compound; symmetry; method; unit cell volume [Å³]; number of atoms in the cell
MnScB3C; No. 55; r²SCAN; 202.6; 24